DFT (r2SCAN) predicts that Ca2 O8 Sb2 (space group P-1) has an absolute value of eQV_zz/h at the antimony nucleus of 153 MHz and a position of the highest-frequency peak in the antimony NQR spectrum of 44.4 MHz. vdW-DF-C09 predicts that substitutional Ni on the Ir site (NiIr) in Cr1 Ir3 (space group Pm-3m) (doped with 16.7% nickel) has a near-Fermi-level density of states (DOS, window half-width ≈ 0.4 eV) of 0.996 states/eV per atom, a spin polarization near EF of 37.42 %, a total magnetic moment per cell of 2.404 Bohr magnetons and a highest spin magnetic moment among all atomic sites of 1.588 Bohr magnetons. DFT (r2SCAN) gives F6 Ge1 K1 (space group R-3m) a minimum Ge–F interatomic distance of 1.80 angstrom and a minimum K–F interatomic distance of 2.76 angstrom. DFT (r2SCAN) gives Br1 O3 Sc1 Se1 (space group Pnma) a main component Vzz of the EFG tensor at Sc of -3.48 ×10²¹ V/m², a quadrupole asymmetry parameter for scandium of 0.35, an absolute value of eQV_zz/h at the scandium nucleus of 18.5 MHz, a position of the highest-frequency peak in the scandium NQR spectrum of 3.92 MHz, a main component Vzz of the EFG tensor at Se of -34.9 ×10²¹ V/m² and a quadrupole asymmetry parameter for selenium of 0.19. DFT-LDA gives a neutral vacancy on the Ba sublattice (VBa) in Ba1 H6 Ir1 Na1 (space group F-43m) (supercell of 72 atoms) a total magnetic moment per cell of 2 Bohr magnetons and a highest spin magnetic moment among all atomic sites of 0.193 Bohr magnetons. r²SCAN+rVV10 predicts that Cs1 Rh5 Te8 (space group C2/m) has a mean atoms-in-molecules (AIM) basin volume for Cs of 36.5 Å³, a mean atoms-in-molecules (AIM) basin volume for Rh of 17.5 Å³ and a mean atoms-in-molecules (AIM) basin volume for Te of 29.6 Å³. r²SCAN + spin-orbit coupling gives Au1 O3 Se1 (space group P-1) a spin splitting of the valence band of 0.00 meV, a VB spin-splitting coefficient α of 0.00 eV Å, a conduction-band spin splitting of 0.00 meV and a spin-splitting parameter α of the conduction band of 0.00 eV Å. DFT (r2SCAN) gives Ni1 Sn2 Y2 (space group C2/m) a magnetic moment on the nickel atom of 0.04 Bohr magnetons. r²SCAN+rVV10 with HSE06 band edges predicts that cesium hexachloroplumbate(IV) (110) [Fm-3m] grown on cuprous oxide (110) [Pn-3m] has a valence-band edge of Cs2PbCl6 above that of Cu2O of -1.56 eV and a conduction-band edge of Cs2PbCl6 above that of Cu2O of -1.09 eV. r²SCAN+rVV10 gives the titanium(10-10) [P63/mmc]/gadolinium tantalate (010) [P2/c] interface a minimum interfacial distance of 2.01 angstrom and a dipole-induced potential shift at the interface of -0.27 eV. hybrid DFT (HSE06) gives Ba1 K1 S4 U1 (space group I4mm) a calculated smallest direct gap of 2.12 eV. r²SCAN+D3(BJ)-ATM predicts that As1 Ba2 La1 O6 (space group C2/m) has a ΔHf of -2.81 eV per atom. r²SCAN+rVV10 predicts that MgZnInBr5 (space group C2/c) has a VBM-referenced center of mass of the occupied Br 4p partial DOS of -2.52 eV. r²SCAN + spin-orbit coupling predicts that holes in ZnIn3AsTe4 (space group P1) (remark: The undoped crystal's own electrons and holes change the coefficient by 10 μV/K or more up to 10¹⁸ per cm³ at 900 K, and the second set's often at heavier doping and lower temperature too. Those values hang on the gap, and on giving electrons and holes the same relaxation time. r2SCAN usually makes a gap too narrow. HSE06 gives these bands a gap of 1.20 eV) has a (PF/τ)_max (300 K) of 5.7 ×10¹⁰ W/(m K² s), a (PF/τ)_max (600 K) of 16 ×10¹⁰ W/(m K² s) and a (PF/τ)_max (900 K) of 29 ×10¹⁰ W/(m K² s). r²SCAN+rVV10 predicts that Ag1 Cu1 Ga1 In1 Se4 (space group I-4) has a ∂Eg/∂p of 44.2 meV/GPa, a calculated ∂Eg/∂(ln V) of -2.79 eV, a calculated change in the smallest direct energy gap per unit volumetric strain of -2.79 eV and a bulk modulus of elasticity of 63.1 GPa. DFT (r2SCAN) gives a (001) slab of Pd2 Ti1 (space group I4/mmm) an E_surf of 1.79 J/m². DFT (r2SCAN) gives Co1 Cu1 Zn1 Zr2 (space group P21/m) a C44 of 59.1 GPa, a C55 of 32.8 GPa, a C66 of 63.4 GPa, a C15 of -18.0 GPa, a C25 of 5.8 GPa and a C35 of 13.5 GPa. DFT (r2SCAN) predicts that C1 Pd1 V2 (space group P63/mmc) has a C11 of 382 GPa, a C12 of 148 GPa, a C13 of 137 GPa, a C33 of 398 GPa and a C44 of 73.6 GPa. PBEsol+DMFT predicts that hexagonal titanium diboride (shear strain of +1.12% between the [1-100] and [11-20] directions) has a calculated band gap of 0.00 eV. Experiment gives unstrained TiB2 (P6/mmm) a band gap of 0 eV (a metal, no gap). r²SCAN+U predicts that Cu1 F6 U1 (space group P-1) has an average Bader charge of Cu of 1.39 e, an average Bader charge of U of 2.92 e and an average Bader charge of F of -0.72 e. r²SCAN+rVV10 shifted to the HSE06 gap gives FrGdCdSe3 (space group Cmcm) a refractive index n (λ → ∞) of 2.33, a clamped-ion dielectric permittivity ε(∞) of 5.45, a refractive index at 589 nm of 2.49, a Δn(λ → ∞) of 0.117, a 589 nm birefringence of 0.155 and a νd of 11. r²SCAN+rVV10 predicts that CH3NdO7S (space group P43) has an electron effective mass in the ab plane of 33 m0 and an electron effective mass along c of 2.5 m0. DFT (r2SCAN) predicts that Fe substituting for Cu (site 2 of 2) in Cu3PSe4 (space group Pmn21) (1 in 12) has a ΔE_sub of 0.45 eV. r²SCAN+rVV10 gives ordered CdIn3SnAs0.5P4.5 (space group C2) a mean atomic volume of 25.6 Å^3/atom. hybrid DFT (HSE06) gives substitutional La on the Ba site (LaBa) in Au2 Ba1 In1 (space group R-3m) (1 of 8 replaced) a near-Fermi-level density of states (DOS, window half-width ≈ 0.4 eV) of 0.506 states/eV per atom. SOGGA predicts that ordered Al0.5In0.5P0.25As0.75 (space group C2/m) (biaxially strained by +2.4% in the (001) plane) has a mean atomic volume of 20.0 Å^3/atom. DFT (r2SCAN) gives Ir1 Sb1 Te1 (space group P213) a clamped-ion dielectric permittivity ε(∞) of 17.8, an ε0 − ε∞ of 5.52, a refractive index n of 4.22, a Δn of 0.000, a below-gap reflectance of 0.381 and an electronic dipole polarizability of 13.6 Å³ per formula unit. hybrid DFT (HSE06) gives a Pt interstitial (Pt_i) in Hf16.67O66.67Si16.67 glass (⟨…⟩ over sites) (remark: this method missed its lab check; a learned potential made the glass) a vertical defect level above Ev, charge state +3 to +2 of 1.62 eV, a vertical CTL (+3 → +2) depth from the CBM of 4.32 eV, a vertical defect level above Ev, charge state +2 to +1 of 4.34 eV, a vertical CTL (+2 → +1) depth from the CBM of 1.60 eV, a vertical defect level above Ev, charge state +1 to +2 of 0.20 eV and a vertical CTL (+1 → +2) depth from the CBM of 5.74 eV. hybrid DFT (HSE06) gives KS (dipotassium disulfide) (space group P-62m) a calculated Eg (direct) of 2.985 eV. DFT (PBEsol) predicts that Sn5 Zn1 (space group Cmmm) has a Debye temperature from elastic constants of 139.1 K. r²SCAN+rVV10 with HSE06 band edges gives HgCdTe2(100) [P-4m2] [zincblende (110)] grown on zinc selenide (110) [F-43m] a valence-band edge of HgCdTe2 above that of ZnSe of 0.79 eV and a conduction-band edge of HgCdTe2 above that of ZnSe of -1.12 eV. DFT (r2SCAN) gives Mn5Fe3 (space group Cmmm) an interband contribution to ε2 at 0.5 eV of 43, an interband contribution to ε2 at 0.75 eV of 31, an interband contribution to ε2 at 1 eV of 36, an interband contribution to ε2 at 1.25 eV of 38, an interband contribution to ε2 at 1.5 eV of 42 and an interband contribution to ε2 at 2 eV of 33.